DFT results

r2SCAN+rVV10 gives Ag3VO4 (space group C2/c) an energy separation to the next conduction band at the CBM of 1.07 eV, a minimum energy spacing between the highest and second-highest valence bands near the band edge of 0.40 eV, a hole effective mass in the lightest direction of 0.70 mₑ, a highest hole effective mass in any crystal direction of 2.83 mₑ, an abs(E$_{v}$↑ − E$_{v}$↓) of 0.00 eV and an energy separation between the highest and second-highest valence bands at the VBM k-point of 0.71 eV.